Simulation summary

DFT (r2SCAN) predicts that Hf₂ZrFe₉ (R3̄m, #166) has a volume of 14.0 Å³ per atom.